First-principles data

With r²SCAN, we obtain for ordered ZrAsTe0.5Se0.5 in Imm2, orthorhombic a fraction of incident sunlight absorbed by an opaque specimen of 53 %, a luminous transmittance of a 10 nm thick film of 31 %, a spectral extent of optical hyperbolicity of 0.00 eV and an interband ε2 averaged over 800–2500 nm of 24. With HSE, we obtain for BaCr(BO3)2 in P-1, triclinic a calculated direct gap Eg^dir of 1.90 eV.